Simulation summary

Task: estimate the r²SCAN result for tetragonal Pt5Ag4 (I4/m, no. 87).
Answer: conventional cell volume (18 atoms) 290.1 Å³

Task: estimate the GGA-PBE result for rhombohedral RhBe4B (R3m, no. 160).
Answer: unit-cell volume (hexagonal axes, 18 atoms) 147.1 Å³

Task: estimate the GGA-PBEsol result for BaSrCo2Ga2Sn4 (Amm2).
Answer: unit cell volume 451.6 Å³ and number of formula units Z 2

Task: estimate the HSE result for SrCuGe (P63/mmc).
Answer: conventional cell volume (6 atoms) 143.1 Å³

Task: estimate the HSE result for rhombohedral Pb7S3Se4 (R3m, no. 160).
Answer: unit cell volume (hexagonal axes, 42 atoms) 1183 Å³

Q: What does HSE give for monoclinic Ca4PbO5 (C2/m, no. 12)?
A: The unit-cell volume is 292.0 Å³, the number of atoms in the cell is 20 and the volume per atom is 14.60 Å³.

Task: estimate the MACE-MPA-0+D3(BJ) (machine-learned potential) result for alpha-Zr2N2S.
Answer: unit cell volume 72.40 Å³ and number of formula units Z 1

Q: What does r²SCAN+rVV10 give for orthorhombic Cs3YSb2 (Ibam, no. 72)?
A: The unit cell volume (Z = 4) is 1183 Å³.

Task: estimate the vdW-DF2 result for tetragonal RhIr2 (I4/mmm, no. 139).
Answer: unit cell volume 94.00 Å³ and number of atoms in the cell 6

Q: What does r²SCAN give for Ta16AlGa (C2/m)?
A: The unit cell volume is 641.6 Å³ and the number of formula units Z is 2.

Q: What does HISS give for V2TaSn (Cmcm)?
A: The conventional cell volume (Z = 4) is 255.6 Å³.

Task: estimate the r²SCAN result for tetragonal CsBa3Ni8Ge2As6 (P4/mmm, no. 123).
Answer: volume of the unit cell 417.4 Å³ and number of atoms in the cell 20

Q: What does PBE+U give for orthorhombic RbMnTiF7 (Cmcm, no. 63)?
A: The unit-cell volume (Z = 4) is 585.2 Å³.

Q: What does OFR2 give for cubic Pb2AlNbO6 (Fm-3m, no. 225)?
A: The unit cell volume (Z = 4) is 479.3 Å³.

Q: What does r²SCAN give for Sc2Ru3Al (P63/mmc)?
A: The unit cell volume is 196.6 Å³ and the number of atoms in the cell is 12.

Q: What does BEEF-vdW give for tetragonal WRh2Cu (I4/mmm, no. 139)?
A: The unit-cell volume is 113.0 Å³ and the number of formula units Z is 2.

Q: What does SevenNet-l3i5 (machine-learned potential) give for rhombohedral LaLuAl2O6 (R32, no. 155)?
A: The unit-cell volume (hexagonal axes) is 319.5 Å³, the number of atoms in the cell is 30 and the volume per atom is 10.65 Å³.

Task: estimate the r²SCAN result for cubic Ta3Ga2N (P4_132, no. 213).
Answer: cell volume V (24 atoms) 340.1 Å³

Task: estimate the GGA-PBEsol result for monoclinic CrCo2Te4 (C2/m, no. 12).
Answer: volume of the unit cell 279.2 Å³ and number of atoms in the cell 14

Task: estimate the GGA-PBEsol result for trigonal CoRuNi (P3m1, no. 156).
Answer: unit cell volume 34.70 Å³ and number of formula units Z 1

Q: What does PET-MAD-S 1.6 (machine-learned potential) give for cubic antiperovskite Na3SeH?
A: The unit cell volume (5 atoms) is 89.17 Å³.

Q: What does PET-OMAD-S (machine-learned potential) give for tetragonal HfTe4 (P4/mcc, no. 124)?
A: The unit cell volume (10 atoms) is 306.9 Å³.

Task: estimate the GGA-PBEsol result for VCuAl2 (P4/mmm).
Answer: unit cell volume 53.26 Å³, number of formula units Z 1 and volume per atom 13.31 Å³

Task: estimate the GGA-PBEsol result for Ca2PdAu (Cmmm).
Answer: volume of the unit cell (8 atoms) 174.7 Å³